Within r²SCAN+D4, Cd(NH₃)₂F₂ (space group No. 12) is found to have a unit cell volume of 190.5 Å³ and a number of formula units Z of 2.